Calculations on the C–C complex (CO–CO) in monoclinic HfO2 [P21/c] with HSE06 (remark: C_O–C_O(+8) may not be converged; C_O–C_O(+6) may not be converged; the host may rearrange around C_O–C_O(+8); a level of C_O–C_O may be missing) yield a (+8/+6) CTL above the VBM of 0.35 eV and a (+8/+6) CTL below the CBM of 5.34 eV.

With r²SCAN+rVV10 with HSE06 band edges, we obtain for a Se-on-In antisite (SeIn) in triclinic In3AsSe6 [P-1] (Wyck. 2i, x/a = 0.35, y/b = 0.64, z/c = 0.64) a (+1/-1) CTL above the VBM of 0.67 eV and a (+1/-1) CTL below the CBM of 0.74 eV.

Calculations on a Sb-for-Se substitution (SbSe) in orthorhombic CuP2Se [Pbca] with r²SCAN+rVV10 with HSE06 band edges (remark: further charges may be stable) yield an acceptor ionization energy (0/-1) of 0.06 eV and a (0/-1) CTL below the CBM of 1.40 eV.

Calculations on the In self-interstitial (In(i)) in rhombohedral ScInS2 [R-3m] with HSE06 yield a (+1/-1) CTL above the VBM of 0.65 eV and a (+1/-1) CTL below the CBM of 0.19 eV.

Calculations on an Al-for-Ti substitution (AlTi) in tetragonal Sm2Ti2O5S2 [I4/mmm] with HSE06 (remark: 4f levels left out) yield an acceptor ionization energy (0/-1) of 0.00 eV and a (0/-1) CTL below the CBM of 1.98 eV.

Calculations on a Ni-for-Si substitution (NiSi) in orthorhombic Ba2SiO4 [Pnma] with r²SCAN with HSE06 band edges yield a (-1/-2) CTL above the VBM of 3.91 eV, a (-1/-2) CTL below the CBM of 2.51 eV, a (-2/-3) CTL above the VBM of 5.32 eV, a (-2/-3) CTL below the CBM of 1.10 eV and a (-3/-4) CTL above the VBM of 6.23 eV.

With DD-RSH-CAM, we obtain for a Ba-on-Mg antisite (BaMg) in 1:2 ordered perovskite Ba3MgNb2O9 a (+2/0) CTL above the VBM of 2.19 eV and a (+2/0) CTL below the CBM of 3.18 eV.

Calculations on a Mg-for-Sc substitution (MgSc) in orthorhombic LaScO3 with r²SCAN with HSE06 band edges yield an acceptor ionization energy (0/-1) of 0.56 eV and a (0/-1) CTL below the CBM of 5.29 eV.

With r²SCAN+rVV10 with HSE06 band edges, we obtain for a vacant Mg site (VMg) in orthorhombic Sr2MgBiSb [Cmc21] (remark: further charges may be stable) a (-1/-2) CTL above the VBM of 0.16 eV and a (-1/-2) CTL below the CBM of 1.02 eV.

Calculations on C on Sb's site in Ga4Sb3As [P-43m] with r²SCAN+rVV10 with HSE06 band edges yield an acceptor ionization energy (0/-1) of 0.02 eV and a (0/-1) CTL below the CBM of 0.45 eV.

Calculations on a Pm-for-Ca substitution (PmCa) in monoclinic CaLaAgTe3 [P21/m] with HSE06 (remark: 4f levels left out) yield a (+1/0) CTL above the VBM of 1.23 eV and a donor ionization energy (+1/0) of 0.03 eV.

Calculations on Si on C's site next to Sn on C's site in C [Fd-3m] with r2SCAN yield a (+2/+1) CTL above the VBM of 0.80 eV and a (+1/0) CTL above the VBM of 1.02 eV.

Calculations on Be on Ga's site next to N on O's site in beta-Ga2O3 [C2/m] with HSE06 yield a (-1/-2) CTL above the VBM of 3.32 eV and a (-1/-2) CTL below the CBM of 0.86 eV.

Calculations on a N-for-O substitution (NO) in monoclinic NaY(PO4)F [C2/m] (Wyckoff 8j, x = 0.19, y = 0.32, z = 0.65) with HSE06 yield a (+2/+1) CTL above the VBM of 1.32 eV, a (+2/+1) CTL below the CBM of 6.20 eV, a (+1/0) CTL above the VBM of 1.51 eV, a donor ionization energy (+1/0) of 6.01 eV, an acceptor ionization energy (0/-1) of 2.89 eV and a (0/-1) CTL below the CBM of 4.63 eV.

With HSE06, we obtain for Al on Si's site in BaSi2O5 [Pnma] an acceptor ionization energy (0/-1) of 1.68 eV and a (0/-1) CTL below the CBM of 4.92 eV.

Calculations on Mn on Pd's site in La2Pd2O5 [P42/m] with r²SCAN with HSE06 band edges yield a (+1/0) CTL above the VBM of 2.84 eV and a donor ionization energy (+1/0) of 0.03 eV.